## tetragonal Pt2AgTi (P4/mmm)
LAK results
volume of the unit cell: 65.77 Å³
number of atoms in the cell: 4

## hexagonal Er5Si3 (P6_3/mcm)
r2SCAN+rVV10 results
volume of the unit cell (16 atoms): 372.0 Å³